Calculations on Hf₃NbFe₈ (P3m1) (NSP calculation) with DFT-PBE yield a near-Fermi-level density of states (DOS, window half-width ≈ 0.4 eV) of 1.500 states/eV per atom.